Computed values

Q: What does r2SCAN give for Fe2Ni5Rh5 (C2/m)?
A: The formation enthalpy is -0.04 eV/atom.

Task: estimate the rev-vdW-DF2 result for Al$_2$Cd$_2$Se$_3$Te$_2$ (P$\bar{3}$m1) (+3% biaxial strain in (0001), no Poisson relaxation).
Answer: E$_{strain}$ 14.10 meV/atom and direction-averaged in-plane stress σ$_{ip}$ (positive for tension) 2.676 GPa

Task: estimate the the study of adsorption in HSE06+D4 (starting from r2SCAN's structures) result for the (201) facet of Ti$_3$ScN$_4$ (Cmmm).
Answer: H adsorption energy (HSE06+D4) 0.09 eV, HSE06-D4 adsorption energy of OH -1.10 eV and ΔΔE_ads(H − OH) with the D4-corrected HSE06 hybrid functional 1.19 eV

Task: estimate the HSE06 result for fluorophenol (C$_6$H$_5$OF) (P2$_1$).
Answer: calculated band-gap energy 4.93 eV

Q: What does r2SCAN give for PdLa$_2$O$_4$ (Cmce)?
A: The O 2p PDOS per atom integrated over occupied states is 4.8 and the DOS-weighted average of E − E$_{VBM}$ over occupied O 2p states is -2.24 eV.

Q: What does r2SCAN with HSE06 band edges give for a lithium-on-magnesium substitution in magnesium metasilicate (MgSiO$_3$) (Pbca) (8c site (0.14, 0.12, 0.51)) (remark: further charges may be stable)?
A: The number of unpaired electrons in the 0 charge state is 1 and the number of unpaired electrons in the -1 charge state is 0.00.

Q: What does r2SCAN with HSE06 band edges give for a fluorine-on-tellurium substitution in orthorhombic ruthenium ditelluride (defect formation energy minimized over growth conditions)?
A: The formation energy for E$_F$ in the middle of the band gap is 2.04 eV.

Task: estimate the r2SCAN result for Sn$_2$In$_2$Au$_3$ (C2/m).
Answer: average Bader volume of Au 24.9 Å3, average Bader volume of In 20.1 Å3 and average Bader volume of Sn 25.5 Å3

Q: What does PBEsol give for SnAlMo$_{10}$ (C2/m)?
A: The volume per atom is 15.6 Å³ per atom.

Task: estimate the r2SCAN result for BaScP$_2$O$_8$ (P$\bar{3}$m1).
Answer: volume scaling exponent of the magnetic moment 0.15 and B 68.8 GPa

Task: estimate the HSE06 result for Pd$_5$LaSb (R$\bar{3}$).
Answer: calculated band gap with SOC 0.00 eV

Task: estimate the r2SCAN + SOC result for ordered Rb$_{0.5}$K$_{1.5}$NaAs (P3m1).
Answer: spin-splitting energy ΔE (VB) 0.00 meV and spin splitting of the conduction band 0.00 meV